Calculated properties

CaAu3P2 (P63/mmc)
functional: GGA-PBEsol
unit cell volume (Z = 2): 253.6 Å³

Mg4NiPtS8 (C2/m)
functional: r2SCAN meta-GGA
volume of the conventional unit cell: 542.2 Å³
number of atoms in the cell: 28

B2 ScPt
functional: GGA-PBE
volume of the unit cell: 36.07 Å³
number of formula units Z: 1

Cu2CdSnS4 (Fmm2)
functional: GGA-PBEsol
conventional cell volume (Z = 4): 664.0 Å³

VCoSi (Pnma)
functional: r2SCAN meta-GGA
cell volume V (Z = 4): 141.1 Å³
volume per atom: 11.76 Å³

Cs4NiPtAs4 (C2/m)
functional: r2SCAN meta-GGA
volume of the conventional unit cell (Z = 2): 667.0 Å³

NbNO2F6 (C2/m)
functional: r2SCAN+D3(BJ)
remark: doubtful
unit cell volume: 264.0 Å³
number of formula units Z: 2

anti-Ruddlesden–Popper Ba4As2O (I4/mmm)
functional: PET-OMat-S+D3(BJ) (machine-learned potential)
volume of the unit cell (Z = 2): 461.3 Å³

GaAl4N2As3 (I-4m2)
functional: GGA-PBEsol
unit-cell volume: 343.3 Å³
number of formula units Z: 2

Ti2InN (P63/mmc)
functional: GGA-PBEsol
volume of the conventional unit cell: 112.1 Å³
number of formula units Z: 2

eta-AuSn4 (Ccce)
functional: PET-OMAD-S (machine-learned potential)
unit cell volume: 496.0 Å³
number of formula units Z: 4

Ca2SeTe (P-6m2)
functional: PBE0+SOC
volume of the conventional unit cell (4 atoms): 144.7 Å³